Simulation summary

Ta3Te4Se2 [P3m1] | r2SCAN+rVV10 | mean net atomic charge of Ta from Bader analysis: 1.40 e | mean net atomic charge of Te from Bader analysis: -0.62 e | mean net atomic charge of Se from Bader analysis: -0.86 e
CrRhAs2 [Pmc21] | DFT-r2SCAN | mean net atomic charge of Cr from Bader analysis: 0.93 e | mean net atomic charge of Rh from Bader analysis: -0.11 e | mean net atomic charge of As from Bader analysis: -0.41 e
RhNi8Te8 [Fm-3m] | DFT-r2SCAN | mean net atomic charge of Ni from Bader analysis: 0.06 e | mean net atomic charge of Rh from Bader analysis: -0.18 e | mean net atomic charge of Te from Bader analysis: -0.04 e
Ag2PS3 [P21/c] | DFT-r2SCAN | mean net atomic charge of Ag from Bader analysis: 0.46 e | mean net atomic charge of P from Bader analysis: 1.24 e | mean net atomic charge of S from Bader analysis: -0.72 e
CrFeTl2F6 [I4/mmm] | r2SCAN+U | mean net atomic charge of Tl from Bader analysis: 0.88 e | mean net atomic charge of Fe from Bader analysis: 1.59 e | mean net atomic charge of Cr from Bader analysis: 1.59 e | mean net atomic charge of F from Bader analysis: -0.82 e
LaAu8Al2 [P-1] | DFT-r2SCAN | mean net atomic charge of La from Bader analysis: 1.73 e | mean net atomic charge of Au from Bader analysis: -0.70 e | mean net atomic charge of Al from Bader analysis: 1.93 e
VZrCl6 [P-31c] | r2SCAN+U+rVV10 | mean net atomic charge of Zr from Bader analysis: 2.44 e | mean net atomic charge of V from Bader analysis: 1.46 e | mean net atomic charge of Cl from Bader analysis: -0.65 e
NiPSe [P21/c] | DFT-r2SCAN | mean net atomic charge of Ni from Bader analysis: 0.34 e | mean net atomic charge of P from Bader analysis: 0.00 e | mean net atomic charge of Se from Bader analysis: -0.34 e
Cr4OF11 [P1] | r2SCAN+U | mean net atomic charge of Cr from Bader analysis: 2.12 e | mean net atomic charge of O from Bader analysis: -0.81 e | mean net atomic charge of F from Bader analysis: -0.70 e
C8H20N6O4S2 [P-1] | r2SCAN+rVV10 | mean net atomic charge of C from Bader analysis: 0.70 e | mean net atomic charge of H from Bader analysis: 0.34 e | mean net atomic charge of O from Bader analysis: -1.27 e | mean net atomic charge of N from Bader analysis: -1.26 e | mean net atomic charge of S from Bader analysis: 0.13 e
AgYb [Pm-3m] | DFT-r2SCAN | mean net atomic charge of Yb from Bader analysis: 1.28 e | mean net atomic charge of Ag from Bader analysis: -1.28 e
Hf2Sb [I4/mmm] | DFT-r2SCAN | mean net atomic charge of Hf from Bader analysis: 0.65 e | mean net atomic charge of Sb from Bader analysis: -1.30 e